Calculated properties

tetragonal PdTlNaF6 in P42nm by HSE06 => calculated band gap 3.27 eV
monoclinic CdCe2Rb2Se6 in C2/m by r2SCAN+rVV10 => energy above hull 79 meV/atom, cohesive energy 4.07 eV/atom, density 4.76 g/cm³
monoclinic AlZnCa in C2/m, neutral point defect O_i, 36-atom supercell, elemental reference states by PBEsol => formation energy -4.00 eV
monoclinic Sn2ZnBaSe6 in C2/c, 119Sn Mössbauer spectrum by r2SCAN+rVV10 => isomer shift against CaSnO3 or SnO2 (Sn) 1.70 mm/s, quadrupole splitting (Sn) -1.32 mm/s, field gradient Vzz (Sn) 14.7 ×10²¹ V/m², field gradient's asymmetry (Sn) 0.74
K2AgIn3F12 in R-3m by r2SCAN shifted to the HSE06 gap => refractive index at 589 nm (across c) 1.44, refractive index at 589 nm (along c) 1.46
orthorhombic Ga2ZnO4 in Imma by r2SCAN50 => calculated widest gap near the Fermi level 7.415 eV, calculated gap between filled and empty levels 7.415 eV
hexagonal ZnTi6Se2 in P-62m by r2SCAN => mean Bader basin volume (Ti) 12.9 Å³, mean Bader basin volume (Zn) 20.1 Å³, mean Bader basin volume (Se) 23.3 Å³
α-CoC4N6 by r2SCAN => effective density of valence states at 300 K 6.6e+20 per cm³, distance to the next valence band of its spin 0.00 eV, distance to the valence top of the other spin 0.68 eV
tetragonal CrAlPdO6 in P42nm by r2SCAN => calculated band gap 0.11 eV
cubic Na3SbS3 in P213 by r2SCAN => mean on site force constant (Na) 28 N/m, mean on site force constant (Sb) 183 N/m, mean on site force constant (S) 84 N/m
monoclinic CdAg2SiSe2S2 in C2, point defect F_Se, under the most favorable growth conditions for the defect by r2SCAN with HSE06 band edges => formation energy with Fermi level in mid gap 1.03 eV
PtGeTe in Pca21 by r2SCAN => electron mass (along a) 0.38 m_e, electron mass (along c) 0.50 m_e, electron mass (along b) 0.76 m_e
CsKH2 in R3m by vdW-DF => lowest optical phonon at the zone centre (negative if imaginary) 50.18 cm⁻¹
Sr2MgMoO6 in I4/m, Sr vacancy by r2SCAN with HSE06 band edges (remark: further charges may be stable) => unpaired electrons (charge +2) 0.00, unpaired electrons (charge -1) 1, unpaired electrons (charge -2) 0.00
orthorhombic Al5Ru6Zr in Immm by r2SCAN => elastic constant (C44) 111 GPa, elastic constant (C55) 91.2 GPa, elastic constant (C66) 108 GPa
rhombohedral Al8Nb3Y in R3m by MACE-MPA-0 (machine-learned potential) => bulk modulus 148 GPa
rhombohedral In4Pt3Pd in R3 by r2SCAN => formation energy -0.55 eV per atom
monolayer antimonene on Cu(111) by r2SCAN+rVV10 with HSE06 band edges (remark: this method failed a lab check: a barrier's change between two contacts, against spectra) => electron barrier 0.668 eV, hole barrier 0.801 eV
tetragonal LaLi3N2 in I-42d by r2SCAN => density 3.87 g/cm³, energy above competing phases 127 meV/atom, cohesive energy 3.72 eV/atom
monoclinic Ni7Co2Fe3(001) slab in C2, t_film = 6.0 Å by PBEsol => net magnetic moment 1.39 μB per atom
EuSn3 in Pm-3m, (100) surface, ending in EuSn over 2 Sn and, on the other side, ending in 2 Sn over EuSn by r2SCAN => mean surface energy 0.66 J/m², mean tensile surface stress averaged over directions 0.8 N/m
orthorhombic Zn3AuNi2ZrHf2 in Amm2 by r2SCAN => mean Bader charge (Hf) 1.62 e, mean Bader charge (Zr) 1.59 e, mean Bader charge (Ni) -1.38 e, mean Bader charge (Au) -1.31 e, mean Bader charge (Zn) -0.25 e
tetragonal SnZnCu2S4 in I-42m, ε_[100] = -1.5%, uniaxial by EV93 => calculated band gap 0.40 eV
LiF(100) on a hexagonal MoS2(0001) substrate by r2SCAN+rVV10 => work of separation 0.309 J/m², shortest distance across 2.95 Å, interface dipole -0.104 eV